DFT results

## monoclinic In₅PN₂Sb₂ (C2/m)
r²SCAN results
remark: doubtful: it relaxed to a cell whose proportions differ from the given one's by over 8%; without LO-TO splitting
maximum zone-center phonon frequency (no LO-TO splitting): 404 cm⁻¹

## C10H6CuN6O8 (P-1)
r2SCAN+rVV10 results
copper electric field gradient (Vzz): -18.3 ×10²¹ V/m²
EFG asymmetry parameter η at the Cu site: 0.03
Cu quadrupolar coupling constant CQ (absolute value): 97.2 MHz
highest nuclear quadrupole resonance frequency of copper: 48.6 MHz

## NiSc7Cl12 (R-3), (31-42) surface, ending in Sc over NiSc5Cl12
r²SCAN results
position of filled surface states above the valence band edge: 0.14 eV
isotropic surface stress f (tensile positive): 0.5 N/m

## orthorhombic NbSeF₂ (Immm)
r2SCAN+rVV10 results
formation enthalpy: -2.4 eV per atom